Simulation summary

1. monoclinic C13H14ClNO2S2 (space group No. 4): r2SCAN+rVV10 shifted to the HSE06 gap direct optical absorption onset E_onset at 1 μm⁻¹ 3.68 eV, calculated absorption onset energy minus bandgap 0.09 eV, direct optical absorption onset E_onset at 10 μm⁻¹ 4.03 eV, optical absorption coefficient for vertical transitions at a wavelength of 589 nm 0.00 per μm, photovoltaic efficiency limit of a 0.5 μm film from direct optical transitions 0.7 %
2. tetragonal Ra4Zr3O10 (space group No. 139): r2SCAN V/N 16.4 Å3/atom